Computed values

| crystal | space group | functional | result |
|---|---|---|---|
| TaW4CN4 | P-6m2 | GGA-PBE | volume of the conventional unit cell 104.7 Å³; number of atoms in the cell 10 |
| Ta6C5 | C2/m | GGA-PBE | volume of the conventional unit cell 266.0 Å³; number of atoms in the cell 22 |
| BaAgVS4 | P2_1/m | r2SCAN+rVV10 | volume of the conventional unit cell (Z = 2) 331.0 Å³; volume per atom 23.64 Å³ |
| CdAlSbTe | R3m | PET-OMAD-S (machine-learned potential) | volume of the conventional unit cell (hexagonal axes, 12 atoms) 376.6 Å³ |
| HfZrBr8 | P2 | PBE+D3(BJ) | volume of the conventional unit cell 321.9 Å³; number of formula units Z 1 |
| KLaIn2Cl6 | R3 | GGA-PBEsol | volume of the conventional unit cell (hexagonal axes, Z = 3) 1012 Å³ |
| CdSnSe2 | P4/nmm | DFT-LDA | volume of the conventional unit cell 201.0 Å³; number of formula units Z 2; volume per atom 25.12 Å³ |
| Nb3TiRh2 | P4mm | PET-OMat-S (machine-learned potential) | volume of the conventional unit cell 100.1 Å³; number of atoms in the cell 6; volume per atom 16.69 Å³ |